First-principles data

Formula, Space group, Functional, Result
Zn16GeSi7O32, I-4, r²SCANh, volume of the unit cell 1270 Å³; number of formula units Z 2
AsMo3, P4/nmm, DFT (r2SCAN), volume of the unit cell (8 atoms) 126.2 Å³; volume per atom 15.78 Å³
VMnPtGa, F-43m, DFT (r2SCAN), volume of the unit cell 229.9 Å³; number of atoms in the cell 16
As2Ga2Te5, P-3m1, r²SCAN+rVV10, volume of the unit cell 241.7 Å³; number of atoms in the cell 9; volume per atom 26.86 Å³
HfTi3, P63/mmc, optB88-vdW, volume of the unit cell 146.7 Å³; number of formula units Z 2
La2PbS5Zn, I4/mcm, DFT (r2SCAN), volume of the unit cell 849.2 Å³; number of formula units Z 4; volume per atom 23.59 Å³
Au6Ba2PbTl5, Pm, PET-MAD-S 1.6 (machine-learned potential), volume of the unit cell 375.1 Å³; number of atoms in the cell 14
As3GaIn2, Imm2, MACE-MPA-0 (machine-learned potential), volume of the unit cell 332.7 Å³; number of formula units Z 2
BaHg3Sc2Ru2O12, Pn-3, r²SCAN+rVV10, volume of the unit cell 490.0 Å³; number of atoms in the cell 40; volume per atom 12.25 Å³
Cd3MgS4, Pmn21, DFT (r2SCAN), volume of the unit cell 395.5 Å³; number of formula units Z 2
CuGePd2, Pmmn, PET-OMat-S (machine-learned potential), volume of the unit cell 114.5 Å³; number of formula units Z 2; volume per atom 14.32 Å³
Hg4PbSe2Te3, I-4m2, hybrid DFT (HSE06), volume of the unit cell 701.6 Å³; number of atoms in the cell 20; volume per atom 35.08 Å³
CdSe, Fm-3m, OFR2, volume of the unit cell 179.5 Å³; number of formula units Z 4; volume per atom 22.43 Å³
Ga7Sb2As5, R3m, DFT (LDA), volume of the unit cell (hexagonal axes) 1008 Å³; number of formula units Z 3
ordered AlP0.25Sb0.75, Amm2, PET-OMAD-S (machine-learned potential), volume of the unit cell (16 atoms) 427.3 Å³; volume per atom 26.70 Å³
Al2B2O, R-3m, DFT-PBEsol, "volume of the unit cell (hexagonal axes, Z = 6) 282.9 Å³"
ordered Ta0.4Nb0.6N, R-3m, DFT-PBE, "volume of the unit cell (hexagonal axes, 30 atoms) 324.0 Å³"
Au2BaTe2, I4/mmm, TM, volume of the unit cell (Z = 2) 274.2 Å³
B5H4KO10, Aea2, r²SCAN+rVV10, volume of the unit cell 1062 Å³; number of atoms in the cell 80
Bi2Mg2Sr, P-3m1, PET-OMAD-S+D3(BJ) (machine-learned potential), volume of the unit cell (5 atoms) 148.4 Å³
CuMn2, Fmmm, DFT (r2SCAN), volume of the unit cell (12 atoms) 160.8 Å³
BiIO4, C2/m, r²SCAN+rVV10, volume of the unit cell 355.9 Å³; number of formula units Z 4; volume per atom 14.83 Å³
AlGa3Sb4, I-42m, r²SCAN+rVV10, volume of the unit cell 458.1 Å³; number of formula units Z 2; volume per atom 28.63 Å³
antiperovskite Ba3SnO, Pm-3m, r²SCAN+rVV10, volume of the unit cell 160.7 Å³; number of formula units Z 1